Computed values

We ran PET-OMAD-S (machine-learned potential) on Sc3BSn (Pm-3m) and found that its longitudinal speed of sound in a polycrystal is 6.238 km/s, its transverse speed of sound in a polycrystal is 3.898 km/s and its elastic Debye temperature is 475.1 K. When a two-dimensional (2D) nanosheet of Ga3Te2Se (Cm) (2 layers) is calculated with PET-OMat-S+D3(BJ) (machine-learned potential), the cleavage energy is 0.29 J/m². We ran PET-OMat-S (machine-learned potential) on TiTaW2 (P4mm) and found that its energy of formation is -0.02 eV per atom. We ran DFT (r2SCAN) on Ba2YbWO6 (Fm-3m) and found that its density is 8.19 g/cm³, its energy above competing phases is -67 meV/atom and its cohesive energy is 6.20 eV/atom.